| Crystal | Space group | System | Method | Remark | Result |
|---|---|---|---|---|---|
| Cs2Sb | Pnma, no. 62 | - | r2SCAN+rVV10 | - | formation energy per atom -0.62 eV per atom |
| Ta4FeGa | P4/mcc, no. 124 | - | r2SCAN meta-GGA | metallic, and in good metals electrons carry most of the heat | K/G 1.72; longitudinal sound velocity 4.99 km s⁻¹; transverse wave speed cT 2.86 km s⁻¹; average elastic wave velocity vm 3.17 km s⁻¹; Debye temperature (ΘD) 372 K; κL,min 0.92 W/m-K |
| La5Zn2N2 | Ima2, no. 46 | - | r2SCAN+rVV10 | - | lanthanum 5d occupation number per atom 2.0; centroid of the occupied La 5d PDOS (EF = 0) -1.70 eV; lanthanum 4f occupation number per atom 0.2; centroid of the occupied La 4f PDOS (EF = 0) -1.88 eV; zinc 3d occupation number per atom 9.9; centroid of the occupied Zn 3d PDOS (EF = 0) -7.08 eV |
| Sr21Co14O43 | P-1, no. 2 | - | r2SCAN+U | - | ⟨q_Bader⟩(Sr) 1.60 e; ⟨q_Bader⟩(Co) 1.60 e; ⟨q_Bader⟩(O) -1.30 e |
| Nb2CSe2 | R-3m, no. 166 | under biaxial strain of -1% in the (0001) plane | r2SCAN+D3(BJ) | doubtful: the average over energy may be far from the value at the Fermi level itself, and can even change the other way | average DOS within approximately ±0.2 eV of the Fermi level 0.205 states/eV per atom |
| CuZnRhF6 | P42nm, no. 102 | - | r2SCAN meta-GGA | - | B0 111 GPa |
| Sc5Zn3 | P4/mmm, no. 123 | - | r2SCAN meta-GGA | - | elastic stiffness constant C11 114 GPa; elastic stiffness constant C12 50.2 GPa; elastic stiffness constant C13 55.3 GPa; elastic stiffness constant C33 98.6 GPa; elastic stiffness constant C44 68.8 GPa; elastic stiffness constant C66 54.4 GPa |
| Sr4Cu3In | Pmm2, no. 25 | - | r2SCAN meta-GGA | - | shear modulus of elasticity 12.7 GPa; modulus of elasticity 33.2 GPa; Poisson's ratio σ 0.30; D_calc 4.48 g/cm³; bulk modulus under hydrostatic loading 27.6 GPa; universal anisotropic index 1.5 |
| BaMgOPo | P63mc, no. 186 | under biaxial strain of +2% in the (0001) plane | r2SCAN meta-GGA | - | minimum optical phonon frequency ω_min at the Γ point (imaginary modes negative) 38.25 cm⁻¹ |
| GaAlN2 | P3m1, no. 156 | - | r2SCAN meta-GGA | - | hole Fröhlich mass 1.5 mₑ; Frohlich mass (electron) 0.25 mₑ |
| TaC (100) [Fm-3m]/PbTiO3 (100) [P4mm] junction | - | - | r2SCAN+rVV10 | - | shortest film–substrate distance 2.07 Å; interface dipole potential 0.09 eV |
| Ca6S5Se | C2/m | -3% uniaxial strain along [100], other dimensions held | HSE06 hybrid DFT | - | calculated minimum vertical band gap 3.856 eV |
| Ca3BN3 | P4/mmm, no. 123 | - | r2SCAN meta-GGA | - | dimensionless Fröhlich coupling strength for electrons 1.43; polaronic binding energy of a conduction electron 85 meV; e⁻ polaron eff. mass 0.52 mₑ; Frohlich coupling strength for holes 2.18; E_bind of the hole polaron 132 meV; polaron-renormalized hole effective mass 1.9 mₑ |
| Na2UHf2Se6 | C2/m, no. 12 | - | HSE06 hybrid DFT | - | calculated E_gap 0.00 eV |
| TiGeO4 | Cmmm, no. 65 | F_O, 4h site at (0.2, 0, 0.5) | r2SCAN with HSE06 band edges | further charges may be stable | (+1/0) defect level above the top of the valence band 2.75 eV; (+1/0) defect level below the bottom of the conduction band 0.14 eV |
| NaTiVF6 | C2/c, no. 15 | - | HSE06 hybrid DFT | - | highest V on-site moment magnitude within atom-centered spheres 2.27 Bohr magnetons; highest Ti on-site moment magnitude within atom-centered spheres 0.72 Bohr magnetons |
| MnCl3F4 | P-1, no. 2 | - | r2SCAN+rVV10 | - | calculated E_gap 0.00 eV |
| PdNiCuSn | Pmmm | +1.2% shear strain between [001] and [010] | MACE-MPA-0 (machine-learned potential) | - | strain energy 0.380 meV per atom; shearing stress (τ) 0.697 GPa |
| LaZnIn2 | Cmcm, no. 63 | - | r2SCAN meta-GGA | - | ⟨q_Bader⟩(La) 1.39 e; ⟨q_Bader⟩(Zn) -0.42 e; ⟨q_Bader⟩(In) -0.48 e |
| niobium monosulfide | Pnma, no. 62 | - | r2SCAN meta-GGA | - | ρλ figure of merit along the worst transport axis 18.5 ×10⁻¹⁶ Ω m² |
| Na2AgAs | Cmcm, no. 63 | p-type carriers | r2SCAN + SOC | The undoped crystal's own electrons and holes change the coefficient by 10 μV/K or more up to 10¹⁸ per cm³ at 900 K, and the second set's often at heavier doping and lower temperature too. Those values hang on the gap, and on giving electrons and holes the same relaxation time. r2SCAN usually makes a gap too narrow. HSE06 gives these bands a gap of 1.22 eV | thermopower S with 1e+18 carriers/cm³ at 600 K 657 uV/K; thermopower S with 1e+19 carriers/cm³ at 600 K 459 uV/K; thermopower S with 1e+20 carriers/cm³ at 600 K 266 uV/K; thermopower S with 1e+21 carriers/cm³ at 600 K 101 uV/K |
| TiPt2S3Se3 | P3m1, no. 156 | cell parameters taken from HfPt2S3Se3 | HSE06+D3(BJ) | - | calculated E_gap 0.16 eV |
| Cu8Al7BO16(10-11) surface | R-3m, no. 166 | - | r2SCAN meta-GGA | perhaps lowered by a distortion | surface energy 1.23 J m-2 |
| MgHf2O5 | Cmcm, no. 63 | V_O, Wyckoff site 8f, x = 0, y = 0.05, z = 0.11 | r2SCAN with HSE06 band edges | further charges may be stable | (+2/+1) defect level above the top of the valence band 3.57 eV; (+2/+1) defect level below the bottom of the conduction band 2.89 eV; (+1/0) defect level above the top of the valence band 4.33 eV; (+1/0) defect level below the bottom of the conduction band 2.12 eV; (0/-1) defect level above the top of the valence band 5.83 eV; (0/-1) defect level below the bottom of the conduction band 0.62 eV |
| CuTi4S8 | F-43m | - | r2SCAN meta-GGA | - | partial DOS of Cu 3d states at EF per eV and Cu atom 0.067; partial DOS of Ti 3d states at EF per eV and Ti atom 1.16; partial DOS of S 3p states at EF per eV and S atom 0.094 |
| IrSbTe | P21/c | - | r2SCAN meta-GGA | - | volume 23.2 Å3/atom |
| GaTeCl | Pnnm | Mg on Ga's site | r2SCAN+rVV10 with HSE06 band edges | further charges may be stable | FWHM at room temperature of the luminescence from electron capture by a centre of charge 0 0.61 eV |
| CaHfN2 | Imma, no. 74 | ordered variant in P-1 | PET-OMat-S (machine-learned potential) | - | volume 13.0 Å3/atom |
| Pt7SnSi2 | I4/mmm | - | r2SCAN meta-GGA | - | shear modulus of elasticity 67.6 GPa; modulus of elasticity 184 GPa; Poisson's ratio σ 0.36; D_calc 16.2 g/cm³; bulk modulus under hydrostatic loading 223 GPa; universal anisotropic index 0.89 |
| YCuS2 (101) [Pnma]/CdSe (11-20) [P63mc] | - | - | r2SCAN+rVV10 with HSE06 band edges | - | valence band offset ΔEv (positive if lower in CdSe) -0.01 eV; conduction band offset ΔEc (positive if lower in CdSe) 1.19 eV |
| Eu2AgTe4 | P-4m2 | - | r2SCAN+rVV10 | - | magnetization 0.76 T; spin polarization at the Fermi level 86 % |
| La2Pd2Al | Immm, no. 71 | - | r2SCAN meta-GGA | - | CIELAB lightness 79; redness (a*) 1; CIELAB b* 14; CIELAB chroma C* 14 |